Compound	Symmetry	Theory	Spectral width of the hyperbolic region [eV]	C* value in CIELAB colour space	L*	a* (CIE 1976 L*a*b*)	b*	Lowest plasma energy ħω_p over all polarisations [eV]
Bi<sub>2</sub>GaLa	P6/mmm, no. 191	r²SCAN	0.00	4	77	3	3	2.64